crystal; space group; case; theory; remark; defect formation energy [eV]
Ga₄CaSrO₈; #44; Caᵢ[0] defect, 28 atoms per supercell, pure elements as reference; OFR2; doubtful: it includes the strain energy of another functional's geometry; -0.94